Calculated properties

With r²SCAN+rVV10, we obtain for VFe2Se3 [P2_1/m] a unit cell volume (12 atoms) of 242.0 Å³ and a volume per atom of 20.17 Å³.